DFT results

FeSb$_2$ in Pnnm, #58 was studied in DFT-r2SCAN, where its conventional cell volume equals 126.8 Å³, its number of atoms in the cell equals 6 and its volume per atom equals 21.13 Å³.
Within DFT-r2SCAN, Na2Li9Ti19WB48 in R3m is found to have a conventional cell volume (hexagonal axes) of 2398 Å³ and a number of atoms in the cell of 237.
Li$_{12}$Sb$_3$As in Pm$\bar{3}$m, #221 was studied in DFT-r2SCAN, where its conventional cell volume equals 265.4 Å³ and its number of formula units Z equals 1.
Cd$_2$Ca$_3$P$_4$ in C2/m, #12 was studied in DFT-HSE06, where its conventional cell volume (Z = 2) equals 403.5 Å³.
PbRh$_2$La$_2$ in P4/mbm, #127 was studied in DFT-r2SCAN, where its conventional cell volume (Z = 2) equals 237.3 Å³ and its volume per atom equals 23.73 Å³.
Within DFT-PBEsol, CaBa$_3$ in Cmmm, #65 is found to have a conventional cell volume of 426.3 Å³ and a number of formula units Z of 2.
GaIn$_2$BP$_4$ in Pmm2, #25 was studied in PET-OMat-S+D3(BJ) (machine-learned potential), where its conventional cell volume equals 160.5 Å³ and its number of formula units Z equals 1.
Within PET-OMAD-S (machine-learned potential), D019 AlTi$_3$ is found to have a conventional cell volume of 129.0 Å³, a number of formula units Z of 2 and a volume per atom of 16.13 Å³.
Within PET-OMAD-S (machine-learned potential), beta-PbF$_2$ is found to have a conventional cell volume of 205.3 Å³ and a number of atoms in the cell of 12.
Within r²SCAN+rVV10, PbSc2Se4 in Pnma is found to have a conventional cell volume of 682.6 Å³, a number of atoms in the cell of 28 and a volume per atom of 24.38 Å³.
Within DFT (LDA), K2AlInTe4 in I-42m is found to have a conventional cell volume of 488.4 Å³ and a number of formula units Z of 2.
Within DFT-r2SCAN, PtSi2 in Fm-3m is found to have a conventional cell volume of 191.5 Å³, a number of atoms in the cell of 12 and a volume per atom of 15.96 Å³.
Within DFT-PBE, CoTiO3 in R-3 is found to have a conventional cell volume (hexagonal axes, 30 atoms) of 310.7 Å³.
Ti$_2$RbBr$_8$ in P$\bar{1}$, #2 was studied in r²SCAN+U+rVV10, where its conventional cell volume equals 373.7 Å³, its number of atoms in the cell equals 11 and its volume per atom equals 33.97 Å³.
Within r²SCAN+rVV10, BiTlO$_2$ in P4/nmm, #129 is found to have a conventional cell volume (Z = 2) of 156.5 Å³ and a volume per atom of 19.56 Å³.
half-Heusler BiPdLa was studied in revTPSS, where its conventional cell volume equals 324.0 Å³ and its number of atoms in the cell equals 12.
Zn$_2$Pu in Fd$\bar{3}$m, #227 was studied in MACE-MPA-0 (machine-learned potential), where its conventional cell volume equals 458.3 Å³, its number of formula units Z equals 8 and its volume per atom equals 19.09 Å³.
Within DFT-PBEsol, IrBa in P6$_3$/mmc, #194 is found to have a conventional cell volume of 288.4 Å³, a number of atoms in the cell of 8 and a volume per atom of 36.05 Å³.
C15 V$_2$Zr was studied in r²SCAN+SOC, where its conventional cell volume equals 393.7 Å³, its number of formula units Z equals 8 and its volume per atom equals 16.40 Å³.
Within mBEEF, SnCa$_2$P$_2$ in Cmc2$_1$, #36 is found to have a conventional cell volume (20 atoms) of 497.9 Å³ and a volume per atom of 24.90 Å³.
Within DFT-r2SCAN, CoGa6O in P-4 is found to have a conventional cell volume (64 atoms) of 1008 Å³.
Within DFT-r2SCAN, SNAS (Sr$_3$Al$_3$Si$_2$NbO$_{14}$) is found to have a conventional cell volume of 294.3 Å³ and a number of formula units Z of 1.
Within r²SCAN+U, FeCoLi$_2$O$_4$ in C2/c, #15 is found to have a conventional cell volume of 288.0 Å³ and a number of formula units Z of 4.
Within DFT-PBE, CsCl-type AlCo is found to have a conventional cell volume (2 atoms) of 23.17 Å³ and a volume per atom of 11.58 Å³.